Simulation summary

Within DFT-r2SCAN, Sc4Au2O [I4/mmm] is found to have a magnetization of 0.050 T and an electron spin polarisation at ε_F of -7 %.
Within DFT-r2SCAN, Fr3NbF7 [Cm] is found to have a magnetization of 0.045 T.